{"formula": "LaAu10Ag2", "sg": "P-1, triclinic", "case": "neutral silver monovacancy (site 2 of 2), cell size N_atoms = 26", "xc": "HSE06 hybrid DFT", "electronic DOS in a window of about ±0.4 eV centered on the Fermi energy [states/eV per atom]": 0.237}
{"formula": "LiMg3Zn", "sg": "Cmcm, orthorhombic", "xc": "r2SCAN meta-GGA", "L*": 91, "a* value": -1, "b* value": -2, "CIELAB chroma C*": 2}